Compound & Symmetry & Case & Functional & Remark & Result & expt. \\
\hline
Ba5PdI4 & C2/m & - & r2SCAN+rVV10 & - & energy above hull 8 meV/atom; cohesive energy 3.52 eV/atom; states at Fermi level 0.37 per eV per atom; unenhanced Sommerfeld coefficient 8.8 mJ/(mol K²); density 5.18 g/cm³; formation energy with spin-orbit coupling -1.371 eV/atom & - \\
Ti2I5Br & Amm2 & +3% biaxial strain in the (001) plane, other dimensions held & PBEsol+DMFT & - & electronic heat capacity coefficient γ 57.736 mJ/(mol K²) & - \\
V2Pt & I4/mmm & - & PBEsol+DMFT & - & electronic heat capacity coefficient γ 12.633 mJ/(mol K²) & - \\
TiMnSb & P4/nmm & (100) surface plane, 8.1 Å film & PBEsol+DMFT & - & electronic heat capacity coefficient γ 16.659 mJ/(mol K²) & - \\
VReFe4 & F-43m & - & PBEsol+DMFT & - & electronic heat capacity coefficient γ 55.908 mJ/(mol K²) & - \\
MgNb2Ir2 & P4/mbm & - & PBEsol+DMFT & - & electronic heat capacity coefficient γ 9.915 mJ/(mol K²) & - \\
YSiBO5 & P31 & - & r2SCAN meta-GGA & - & vibrational entropy (50 K) 4.8 J/(mol K); vibrational entropy (100 K) 23.2 J/(mol K); vibrational entropy (200 K) 68.0 J/(mol K); vibrational entropy (298 K) 110.4 J/(mol K); vibrational entropy (600 K) 212.8 J/(mol K); vibrational entropy (1000 K) 304.0 J/(mol K) & - \\
La2GaSn8 & P4/mmm & - & r2SCAN meta-GGA & - & energy above hull 115 meV/atom; cohesive energy 3.65 eV/atom; states at Fermi level 0.53 per eV per atom; unenhanced Sommerfeld coefficient 13.6 mJ/(mol K²); density 7.00 g/cm³; formation energy with spin-orbit coupling -0.312 eV/atom & - \\
RhZnSn & F-43m & (110) surface, 4.3 Å film & PBEsol+DMFT & - & electronic heat capacity coefficient γ 4.647 mJ/(mol K²) & - \\
cobalt dioxide (CoO2) & Pbcn & - & r2SCAN, quasi-harmonic to first order, at constant pressure, with the electrons' part, if any & - & heat capacity at constant pressure at 300 K by r2SCAN 51.3 J/(mol K) & - \\
PdAgO2 & P2/m & (001) surface plane, 14.0 Å film & PBEsol+DMFT & - & electronic heat capacity coefficient γ 10.640 mJ/(mol K²) & - \\
Ge36Sb31Te33 glass (at.%) & - & - & r2SCAN+rVV10 & a learned potential made the glass & vibrational entropy at 300 K 5.45 k_B per atom; zero-point energy 21.3 meV/atom & - \\
PtPdCoNi3 & R3m & - & PBEsol+DMFT & - & electronic heat capacity coefficient γ 135.30 mJ/(mol K²) & - \\
K3Pu3SnS8 & R-3m & - & r2SCAN+rVV10 & - & energy above hull 28 meV/atom; cohesive energy 4.46 eV/atom; states at Fermi level 0.44 per eV per atom; unenhanced Sommerfeld coefficient 15.8 mJ/(mol K²); density 4.89 g/cm³; formation energy with spin-orbit coupling -1.654 eV/atom & - \\
SrCu3Cr4O12 & Im-3 & - & r2SCAN+U & - & energy above hull 42 meV/atom; states at Fermi level 0.22 per eV per atom; unenhanced Sommerfeld coefficient 10.4 mJ/(mol K²); density 5.84 g/cm³ & - \\
SrNiSnGe2 & I4mm & - & PBEsol+DMFT & - & electronic heat capacity coefficient γ 4.940 mJ/(mol K²) & - \\
CaLaRh2Ga4 & Amm2 & - & r2SCAN meta-GGA & - & energy above hull 37 meV/atom; cohesive energy 4.29 eV/atom; states at Fermi level 0.45 per eV per atom; unenhanced Sommerfeld coefficient 8.40 mJ/(mol K²); density 7.05 g/cm³ & - \\
Fe3Pd12Cu & P4/mmm & - & r2SCAN meta-GGA & - & energy above hull 19 meV/atom; cohesive energy 4.33 eV/atom; states at Fermi level 0.70 per eV per atom; unenhanced Sommerfeld coefficient 26.6 mJ/(mol K²); density 10.92 g/cm³ & - \\
NbCo4Rh & F-43m & - & r2SCAN meta-GGA & - & energy above hull 8 meV/atom; cohesive energy 5.28 eV/atom; states at Fermi level 1.02 per eV per atom; unenhanced Sommerfeld coefficient 14.40 mJ/(mol K²); density 9.64 g/cm³ & - \\
SCBO (SrCu2(BO3)2) & I-42m & - & r2SCAN meta-GGA & - & isochoric heat capacity (50 K) 40 J/(mol K); isochoric heat capacity (100 K) 89 J/(mol K); isochoric heat capacity (200 K) 148 J/(mol K); isochoric heat capacity (298 K) 184 J/(mol K); isochoric heat capacity (600 K) 236 J/(mol K); isochoric heat capacity (1000 K) 258 J/(mol K) & - \\
Ag3SnCl2F6 & C2/m & - & r2SCAN meta-GGA & - & isochoric heat capacity (50 K) 103 J/(mol K); isochoric heat capacity (100 K) 178 J/(mol K); isochoric heat capacity (200 K) 244 J/(mol K); isochoric heat capacity (298 K) 269 J/(mol K); isochoric heat capacity (600 K) 290 J/(mol K); isochoric heat capacity (1000 K) 296 J/(mol K) & - \\
BiHfGe2O8 & I-4m2 & - & r2SCAN meta-GGA & - & energy above hull 96 meV/atom; cohesive energy 5.33 eV/atom; states at Fermi level 0.19 per eV per atom; unenhanced Sommerfeld coefficient 5.4 mJ/(mol K²); density 7.39 g/cm³; formation energy with spin-orbit coupling -2.020 eV/atom & - \\
Ti3NiS6 & R-3 & +1.5% uniaxial strain along [1-100] & PBEsol+DMFT & - & electronic heat capacity coefficient γ 13.12 mJ/(mol K²) & unstrained Ni0.3333TiS2 (alloy): Sommerfeld coefficient 10 mJ/(mol K²) \\
La4In & I4/m & - & r2SCAN meta-GGA & - & energy above hull 25 meV/atom; cohesive energy 3.91 eV/atom; states at Fermi level 1.14 per eV per atom; unenhanced Sommerfeld coefficient 13.50 mJ/(mol K²); density 6.70 g/cm³ & - \\